Simulation summary

CuRh2Te4 (Fd-3m)
functional: r²SCAN
calculated band gap including spin-orbit coupling: 0.00 eV

BaInGe2Se6 (C2/c)
functional: HSE06
calculated band gap including spin-orbit coupling: 0.00 eV

LaYPdPt (Amm2)
functional: r²SCAN
calculated band gap including spin-orbit coupling: 0.00 eV

MgCd7Te8 (F-43m)
functional: r2SCAN+rVV10
calculated band gap including spin-orbit coupling: 1.11 eV

Pd4Ag3Sn (I4/mmm)
functional: r²SCAN
calculated band gap including spin-orbit coupling: 0.00 eV

Ba8Rh3Au2 (C2/m)
functional: r²SCAN
calculated band gap including spin-orbit coupling: 0.00 eV

FrTlPb (Cm)
functional: r²SCAN
calculated band gap including spin-orbit coupling: 0.00 eV